| Compound | Space group | Theory | Net moment [μB/atom] |
|---|---|---|---|
| cubic MgCd3Te4 | No. 215 | r2SCAN+rVV10 | 0.00 |